compound  symmetry  theory  superconducting critical temperature T<sub>c</sub> (isotropic Migdal–Eliashberg, r2SCAN) [K]  expt.
MoRe  P4<sub>2</sub>/mmc  isotropic Eliashberg theory in r²SCAN  16.9  MoRe (D8b, P42/mnm): superconducting temperature 7.8 K
Y<sub>3</sub>C<sub>2</sub>  P-3m1  isotropic Eliashberg theory in r²SCAN  0.0  -